First-principles data

* cubic ordered Mg0.25Zn0.75S (P-43m): DFT (r2SCAN) vib. entropy (50 K) 5.4 J/(mol K), vib. entropy (100 K) 17.2 J/(mol K), vib. entropy (200 K) 39.8 J/(mol K), vib. entropy (298 K) 56.6 J/(mol K), vib. entropy (600 K) 89.4 J/(mol K), vib. entropy (1000 K) 114.4 J/(mol K)
* perovskite VMnO3: DFT (r2SCAN) energy above the convex hull 51 meV per atom, atomization energy per atom 5.64 eV atom⁻¹, total density of states (TDOS) at EF 0.26 per eV per atom, bare Sommerfeld coefficient 3.05 mJ/(mol K²), density 5.21 g/cm³
* tetragonal AlNi15Mn4 (P4/mmm): DFT (r2SCAN) energy above the convex hull 2 meV per atom, atomization energy per atom 4.56 eV atom⁻¹, total density of states (TDOS) at EF 0.45 per eV per atom, bare Sommerfeld coefficient 21.4 mJ/(mol K²), density 8.41 g/cm³
* monoclinic PtCu4O5 (P2/m): DFT (r2SCAN) CV at 50 K 33 J/(mol K), CV at 100 K 84 J/(mol K), CV at 200 K 156 J/(mol K), CV at 298 K 195 J/(mol K), CV at 600 K 233 J/(mol K), CV at 1000 K 243 J/(mol K)
* Ta3Rh4Cu (Pmma): DFT (r2SCAN) energy above the convex hull 51 meV per atom, atomization energy per atom 6.65 eV atom⁻¹, total density of states (TDOS) at EF 0.58 per eV per atom, bare Sommerfeld coefficient 10.96 mJ/(mol K²), density 14.17 g/cm³, formation energy per atom including spin-orbit coupling -0.459 eV atom⁻¹
* Sc2FeCuCo4C2 (I4/mmm), at 2 GPa: PBEsol+DMFT Sommerfeld coefficient γ 22.46 mJ/(mol K²)
* tetragonal Ir2CuO6 (P42/mnm): DFT (r2SCAN) energy above the convex hull 0.0 meV per atom, atomization energy per atom 4.75 eV atom⁻¹, total density of states (TDOS) at EF 0.47 per eV per atom, bare Sommerfeld coefficient 9.99 mJ/(mol K²), density 9.70 g/cm³, formation energy per atom including spin-orbit coupling -0.864 eV atom⁻¹
* orthorhombic ordered Mg0.5Zn0.5Se (Pnma): r²SCAN+rVV10 CV at 50 K 17.0 J/(mol K), CV at 100 K 31.6 J/(mol K), CV at 200 K 43.2 J/(mol K), CV at 298 K 46.6 J/(mol K), CV at 600 K 49.0 J/(mol K), CV at 1000 K 49.6 J/(mol K)
* Zr6Ta3IrRh2 (Cmmm): PBEsol+DMFT Sommerfeld coefficient γ 25.97 mJ/(mol K²)
* tetragonal ZnPd5S (P4/mmm): DFT (r2SCAN) energy above the convex hull 5 meV per atom, atomization energy per atom 3.92 eV atom⁻¹, total density of states (TDOS) at EF 0.31 per eV per atom, bare Sommerfeld coefficient 5.04 mJ/(mol K²), density 10.02 g/cm³
* tetragonal Mg4La5Ca (P4/mmm): DFT (r2SCAN) energy above the convex hull 16 meV per atom, atomization energy per atom 2.94 eV atom⁻¹, total density of states (TDOS) at EF 0.84 per eV per atom, bare Sommerfeld coefficient 19.8 mJ/(mol K²), density 4.13 g/cm³
* Ta5Ir4Pd (P4/mmm): DFT (r2SCAN) energy above the convex hull 37 meV per atom, atomization energy per atom 7.82 eV atom⁻¹, total density of states (TDOS) at EF 0.69 per eV per atom, bare Sommerfeld coefficient 16.3 mJ/(mol K²), density 18.6 g/cm³, formation energy per atom including spin-orbit coupling -0.580 eV atom⁻¹
* hexagonal AuSc3C (P-6): DFT (r2SCAN) energy above the convex hull 79 meV per atom, atomization energy per atom 5.31 eV atom⁻¹, total density of states (TDOS) at EF 0.90 per eV per atom, bare Sommerfeld coefficient 10.65 mJ/(mol K²), density 6.56 g/cm³, formation energy per atom including spin-orbit coupling -0.710 eV atom⁻¹
* hexagonal Ta2CP (P63/mmc): r²SCAN, harmonic first phonon bandgap edge ratio f_upper/f_lower from r2SCAN (1 when no gap exists) 1.51, vibrational zero-point energy at the r²SCAN level 56.8 meV per atom, r2SCAN vibrational entropy at 298 K 93.6 J/(mol K)
* orthorhombic ZnRhIrV (Imm2): PBEsol+DMFT Sommerfeld coefficient γ 5.504 mJ/(mol K²)
* hexagonal InPt2Ho (P63/mmc): DFT (r2SCAN) vib. entropy (50 K) 29.2 J/(mol K), vib. entropy (100 K) 76.4 J/(mol K), vib. entropy (200 K) 138.4 J/(mol K), vib. entropy (298 K) 176.8 J/(mol K), vib. entropy (600 K) 245.6 J/(mol K), vib. entropy (1000 K) 296.4 J/(mol K)
* BiMnIn2S6 (P-1): DFT (r2SCAN) CV at 50 K 80 J/(mol K), CV at 100 K 149 J/(mol K), CV at 200 K 211 J/(mol K), CV at 298 K 230 J/(mol K), CV at 600 K 244 J/(mol K), CV at 1000 K 248 J/(mol K)
* tetragonal Cu2LuSi2 (I4/mmm): DFT (r2SCAN) CV at 50 K 30.0 J/(mol K), CV at 100 K 66.0 J/(mol K), CV at 200 K 100.0 J/(mol K), CV at 298 K 112.0 J/(mol K), CV at 600 K 121.0 J/(mol K), CV at 1000 K 123.5 J/(mol K)
* anti-Ruddlesden-Popper Na4OI2: DFT (r2SCAN) vib. entropy (50 K) 40.6 J/(mol K), vib. entropy (100 K) 105.0 J/(mol K), vib. entropy (200 K) 200.2 J/(mol K), vib. entropy (298 K) 263.9 J/(mol K), vib. entropy (600 K) 382.2 J/(mol K), vib. entropy (1000 K) 470.4 J/(mol K)
* orthorhombic Sn6GaLa3 (Cmmm): DFT (r2SCAN) energy above the convex hull 34 meV per atom, atomization energy per atom 4.08 eV atom⁻¹, total density of states (TDOS) at EF 0.59 per eV per atom, bare Sommerfeld coefficient 13.8 mJ/(mol K²), density 7.05 g/cm³, formation energy per atom including spin-orbit coupling -0.662 eV atom⁻¹
* Gd2CuO4 (I4/mmm): PBEsol+DMFT Sommerfeld coefficient γ 3.423 mJ/(mol K²)
* trigonal RhMn8Nb3 (P3m1): DFT (r2SCAN) atomization energy per atom 4.28 eV atom⁻¹, total density of states (TDOS) at EF 0.74 per eV per atom, bare Sommerfeld coefficient 20.9 mJ/(mol K²), density 7.90 g/cm³
* amorphous Si0.84B0.1Ba0.06O0.451N0.959: r²SCAN+rVV10 (remark: a learned potential made the glass) S_vib(300 K) 1.42 k_B per atom, zero-point energy (ZPE) 109 meV per atom
* orthorhombic RbNH2SO3 (Pbca): DFT (r2SCAN) vib. entropy (50 K) 24.0 J/(mol K), vib. entropy (100 K) 60.8 J/(mol K), vib. entropy (200 K) 114.4 J/(mol K), vib. entropy (298 K) 155.2 J/(mol K), vib. entropy (600 K) 248.0 J/(mol K), vib. entropy (1000 K) 330.4 J/(mol K)